Computed values

r2SCAN+rVV10 gives a film of cubic InAs(100) on kesterite-type Cu$_{2}$ZnGeTe$_{4}$(001) a work of separation per unit area of 1.42 J m-2 and a d$_{min}$ (film–substrate) of 2.35 Å.